rhombohedral Cu6In [No. 148]; r²SCAN; formation energy: 0.02 eV/atom
monoclinic Pt8AgAu [No. 10]; GGA-PBEsol; formation energy: 0.01 eV/atom
tetragonal ZrTa3Ge2 [No. 107]; DFT-LDA (remark: doubtful: it includes the strain energy of another functional's geometry); formation energy: -0.48 eV/atom
tetragonal K2MgSiS4 [No. 121]; MACE-MPA-0 (machine-learned potential); formation energy: -1.16 eV/atom
trigonal KMoOsO6 [No. 162]; GGA-PBEsol (remark: doubtful); formation energy: -1.61 eV/atom
orthorhombic KAsO2 [No. 57]; r²SCAN; formation energy: -1.67 eV/atom
orthorhombic ZrNiZn4 [No. 51]; r²SCAN; formation energy: -0.28 eV/atom
rhombohedral Ti2InN [No. 166]; GGA-PBEsol; formation energy: -1.19 eV/atom